Calculated properties

Within rVV10, TaNbSSe₃ (P3m1) is found to have a density of states within about 0.2 eV of the Fermi level of 0.921 states/eV per atom, a shear modulus (Hill average) of 20.66 GPa, a Young's modulus (Hill average) of 54.16 GPa, an elastic constant C11 of 147.8 GPa, an elastic constant C12 of 51.76 GPa and an elastic constant C13 of 11.49 GPa.
Within DFT (r2SCAN), Mo₃W₅ (Pmm2) is found to have a density of states within about 0.2 eV of the Fermi level of 0.356 states/eV per atom.
La2Mn2O3S2 (I4/mmm) was studied in DFT (PBEsol) (remark: not the ground state), where its density of states within about 0.2 eV of the Fermi level equals 0.399 states/eV per atom, its spin polarisation near the Fermi level equals -26.50 %, its shear modulus (Hill average) equals 29.22 GPa, its Young's modulus (Hill average) equals 78.09 GPa, its elastic constant C11 equals 164.3 GPa and its elastic constant C12 equals 57.98 GPa.
Within v2-sregTM, cubic perovskite BaMoO3 (Pm-3m) (+3.6% biaxial strain in the (001) plane, other dimensions held) is found to have a density of states within about 0.2 eV of the Fermi level of 0.446 states/eV per atom.
iridium monoboride (IrB) (P4/nmm) was studied in TM, where its density of states within about 0.2 eV of the Fermi level equals 0.323 states/eV per atom and its mean Fermi velocity equals 5.252 10⁵ m/s.
Within DFT (r2SCAN), Ti₂Mo₂C₃ (C2/m) (+2.25% (001) biaxial strain) is found to have a density of states within about 0.2 eV of the Fermi level of 0.398 states/eV per atom, an energy relative to the unstrained cell of 16.63 meV/atom and a mean in-plane stress, positive in tension of 9.826 GPa.
TiRh7 (Fm-3m) (-1% biaxial strain in the (110) plane) was studied in MS-B86bl (remark: doubtful: the k-mesh, or the interpolation on it, may be too coarse), where its density of states within about 0.2 eV of the Fermi level equals 0.801 states/eV per atom.
Within hybrid DFT (HSE06), ZrSnSe3Te (P3m1) (on the lattice of ZrPtSe3Te) is found to have a density of states within about 0.2 eV of the Fermi level of 0.135 states/eV per atom.